Simulation summary

orthorhombic Y2TiO5 in Pnma, Nb on Ti's site by r2SCAN with HSE06 band edges → number of singly occupied orbitals in the +1 charge state 0.00, number of singly occupied orbitals in the 0 charge state 1, number of singly occupied orbitals in the -1 charge state 0.00
Na₃Gd₂(BO₃)₃ in Amm2 by hybrid DFT (HSE06) → calculated smallest direct band-gap energy Eg,dir 5.54 eV
Ba₃LaAg₄ in P4/mmm by DFT (r2SCAN) → reflectance at 450 nm 44 %, reflectance at 550 nm 34 %, reflectance at 633 nm 36 %, reflectance at 650 nm 37 %
YWB4 in Pbam, at 300 K by DFT (r2SCAN) → frequency at 50% cumulative lattice thermal conductivity for 100 nm grains 119 cm⁻¹, frequency at 90% cumulative lattice thermal conductivity for 100 nm grains 215 cm⁻¹
film of Pt₂Si₃(101̄0) (P6₃/mmc) on Ba₂TiO₄(001) (P2₁/c) by r2SCAN+rVV10 (remark: this method failed a lab check: work of separation) → separation work 1.06 J/m^2
Sc₂Se in P6₃/mmc by DFT (r2SCAN) → density of electronic states at εF 0.72 per eV per atom
Zr₃SeS₂ in R32 by DFT (PBEsol) → enthalpy of formation -1.7 eV atom⁻¹
MgIn₂AlSn₂ in Ibam by SOGGA11 (remark: doubtful) → D(E) averaged from about 0.4 eV below to about 0.4 eV above EF 0.339 states/eV per atom
BaMg₂LaFe in P4/mmm, -2% biaxial strain in the (001) plane by DFT (PBEsol) → V/N 26 Å3/atom
Ba₂MgTe₃O₁₂ in R3̄m by hybrid DFT (HSE06) → high-frequency dielectric constant 3.37, index of refraction (n) 1.84, optical anisotropy Δn 0.009, reflectance in the transparent region below the gap 0.087, electronic dipole polarizability 27.6 Å³ per formula unit
InGaN₂ in P4̄m2 by DFT (r2SCAN) → calculated density 6.576 g/cm3, average nearest-neighbor distance 2.020 Å, avg. distance from Ga to its 4 NNs 1.978 Å, avg. distance from In to its 4 NNs 2.145 Å
YPdPt4 in P-6m2 by DFT (r2SCAN) → main component Vzz of the EFG tensor at Y 9.13 ×10²¹ V/m², yttrium electric field gradient (EFG) asymmetry parameter 0.00, main component Vzz of the EFG tensor at Pd -5.34 ×10²¹ V/m², palladium electric field gradient (EFG) asymmetry parameter 0.00, Pd quadrupolar coupling magnitude 85.1 MHz, highest NQR transition frequency for Pd 25.5 MHz
Sr₃Pd₂Al₉ in Immm by HISS → D(E) averaged from about 0.4 eV below to about 0.4 eV above EF 0.301 states/eV per atom
Cu₂MoBr₆ in R3̄, free-standing 2D crystal, 2 layers by r2SCAN+rVV10 → cleaving energy 0.3 J/m^2
Sc₃GaN in Pm3̄m, isolated Cu solute atom by DFT (r2SCAN) (remark: it replaces Ga) → E_sol at the solubility limit -0.05 eV, change in volume on solute incorporation -0.5 Å³ per solute atom
calcite CaCO3 in R-3c by r2SCAN0 → C33 92.5 GPa, C44 37.9 GPa, C66 49.3 GPa [measured: C33 83.1 GPa (calcite, single crystal, 298 K), C44 33.5 GPa (calcite), C66 43.3 GPa (calcite, single crystal)]
double perovskite Ba₂NiOsO₆ by r2SCAN+U → rigidity modulus 67.2 GPa, Young's modulus 175 GPa, Poisson coefficient 0.30, calculated density 7.88 g/cm3, B 146 GPa, elastic anisotropy (universal index) 0.52
CaPd₇Sb₂ in I4/mmm by DFT (r2SCAN) → CIELAB lightness 78, CIELAB a* 1, CIELAB b* 0.00, chroma (C*ab) 1
BaCuO2 in C2/m by r2SCAN+U → enthalpy of formation -1.7 eV atom⁻¹
AgNCO in P21/m, -3% uniaxial strain along [100] by r2SCAN+D3(BJ) → softest optical mode frequency at q = 0 (negative if unstable) 31.12 cm⁻¹
Cr₆AlP in Pm3̄, Fe incorporated on the Cr sublattice (Fe_Cr), 1 in 24 by DFT (LDA) → D(E) averaged from about 0.4 eV below to about 0.4 eV above EF 0.764 states/eV per atom
InSb₄Te₇ in P3̄m1 by r2SCAN, from the Fermi surface → average plasma frequency ωp 1.58 eV
CaPt₃Si₂ in C2/m by DFT (r2SCAN) → enthalpy of formation -1.0 eV atom⁻¹
Na₂PtSe₂ in Cmc2₁, Fe incorporated on the Pt sublattice (Fe_Pt) by r2SCAN with HSE06 band edges → ε(+/0) − Ev 0.49 eV, Ec − ε(+/0) 1.34 eV